Calculated properties

SrNi2V2O8 [I41cd] | r²SCAN+U | electron mass (in the ab plane) 5.6 m_e | electron mass (along c) 17 m_e
alpha-praseodymium metaborate, at 300 K | r2SCAN meta-GGA | lattice thermal conductivity (a) 7.5 W/(m K) | lattice thermal conductivity (b) 3.6 W/(m K) | lattice thermal conductivity (c) 4.2 W/(m K)
Mg₂HgTe₃ [Cc], Mg monovacancy (V_Mg), site 4a at 0.0 0.25 0.5, in the growth that favours it most | r²SCAN+rVV10 with HSE06 band edges (remark: further charges may be stable) | formation energy with Fermi level in mid gap 1.26 eV
Bi₃InSn₂Se₈ [C2/m], Se monovacancy (V_Se), site 4i at 0.12 0 0.46, in the growth that favours it most | r²SCAN+rVV10 with HSE06 band edges (remark: further charges may be stable) | formation energy with Fermi level in mid gap 0.71 eV
MgPb2Se3 [P-3m1], +1.2% biaxial strain in the (0001) plane | r2SCAN meta-GGA | hole mass (harmonic mean over directions) 0.207 m_e | energy relative to the unstrained cell 1.966 meV/atom | mean in-plane stress, positive in tension 1.006 GPa
La₅Rh₂Ga₅ [C2/m] | r2SCAN meta-GGA | electrons per atom (filled shells, La 5d) 2.1 | band centre from the Fermi level (filled shells, La 5d) -2.01 eV | electrons per atom (filled shells, La 4f) 0.2 | band centre from the Fermi level (filled shells, La 4f) -1.51 eV | electrons per atom (filled shells, Rh 4d) 8.3 | band centre from the Fermi level (filled shells, Rh 4d) -2.57 eV
Ta3NbSe2 [P4mm] | r²SCAN+rVV10 | states at the Fermi level 0.58 per eV per atom
titanium(IV) sulfide (TiS₂) [P6₃mc], +2.4% biaxial strain in the (0001) plane, other dimensions held | r²SCAN+D3(BJ) | lowest optical phonon at the zone centre (negative if imaginary) 26.82 cm⁻¹